* CsLi2Sb [Pmmn]: r2SCAN+rVV10 density 3.56 g/cm³, energy above competing phases -22 meV/atom, cohesive energy 2.41 eV/atom
* Zn2GeSiN4 [P2_1], T/K = 300: r²SCAN lattice thermal conductivity (a) 44 W/(m K), lattice thermal conductivity (b) 53 W/(m K), lattice thermal conductivity (c) 46 W/(m K)
* Ba4Zn3Ga [Pmm2]: r²SCAN interband ε2 (3 eV) 6.3, interband ε2 (5 eV) 2.8
* InSbTeSe2 [R3m], temperature: 900, bands: hse06, carriers: holes, doping: 19: r2SCAN's bands fitted to HSE06's (with spin-orbit coupling) band gap of the bands used, in HSE06 with spin-orbit coupling 0.68 eV
* FrCr(CO3)2 [R-3]: r2SCAN+U calculated least direct gap 3.25 eV, calculated band gap with spin-orbit coupling 3.19 eV
* columbium [Fddd], under an applied pressure of 6 GPa: HSE lowest optical phonon at the zone centre (negative if imaginary) 12.19 cm⁻¹
* aragonite CaCO3 [Pnma], Na on Ca's site, in the growth that favours it most: r2SCAN with HSE06 band edges (remark: further charges may be stable) formation energy with Fermi level in mid gap -0.56 eV
* Ca3PbH2 [Cmcm]: MN15-L calculated band gap 0.22 eV